Q: What does hybrid DFT (HSE06) give for thallium on the silicon site in non-crystalline Si–N–O (40 at.% Si, 40 at.% N and 20 at.% O) (remark: this method missed its lab check in oxides; a learned potential made the glass)?
A: The standard deviation of the vertical 0 → -1 trap level above the valence band edge, taken over sites is 0.76 eV and the standard deviation of the vertical -2 → -1 trap level above the valence band edge, taken over sites is 0.64 eV.

Task: estimate the hybrid DFT (HSE06) result for a zinc-on-gallium antisite in non-crystalline In–Ga–Zn–O (14.3 at.% In, 14.3 at.% Ga, 14.3 at.% Zn and 57.1 at.% O) (remark: this method missed its lab check; a learned potential made the glass).
Answer: standard deviation of the vertical 0 → -1 trap level above the valence band edge, taken over sites 0.29 eV

Task: estimate the hybrid DFT (HSE06) result for carbon on the oxygen site in non-crystalline Y–O (40 at.% Y and 60 at.% O) (remark: this method missed its lab check; a learned potential made the glass).
Answer: standard deviation of the vertical +2 → +1 trap level above the valence band edge, taken over sites 0.36 eV, standard deviation of the vertical +1 → +2 trap level above the valence band edge, taken over sites 0.32 eV, standard deviation of the vertical +1 → 0 trap level above the valence band edge, taken over sites 0.37 eV, standard deviation of the vertical 0 → +1 trap level above the valence band edge, taken over sites 0.38 eV, standard deviation of the vertical -1 → 0 trap level above the valence band edge, taken over sites 0.26 eV and standard deviation of the vertical -1 → -2 trap level above the valence band edge, taken over sites 0.30 eV